Calculated properties

Crystal, Symmetry, Theory, Result
MoBr3, Fddd, r2SCAN+U+rVV10, cell volume 1859 Å³; number of atoms in the cell 64
CaMoO4 (calcium molybdate), "C2/m, No. 12", HSE06, cell volume (48 atoms) 809.8 Å³; volume per atom 16.87 Å³
Au6CuAgSn6, "R3, No. 146", PBEsol, cell volume (hexagonal axes) 928.8 Å³; number of formula units Z 3
Sr5Ca2Al7, R-3m, r2SCAN, "cell volume (hexagonal axes, Z = 3) 1221 Å³; volume per atom 29.07 Å³"